When Fe3Ga2(PO4)4 (P-1) (temperature: 300) is calculated with Boltzmann equation in r2SCAN+U, the mean fractional linewidth ⟨Γ/ω⟩ at T = 300 K from the r2SCAN+U phonon Boltzmann equation is 3.40 % and the off-diagonal share of the phonon thermal conductivity at 300 K in an r2SCAN+U BTE calculation is 18.17 %.

We ran Boltzmann equation in r2SCAN+U on VBO4 (I-4) (temperature: 300, grain: 20) and found that its mean fractional linewidth ⟨Γ/ω⟩ at T = 300 K from the r2SCAN+U phonon Boltzmann equation is 9.97 %.